Simulation summary

Calculations on orthorhombic RuSbSc (space group Pnma) with r2SCAN+rVV10 yield a frequency of ⁴⁵Sc's highest NQR line of 3.51 MHz.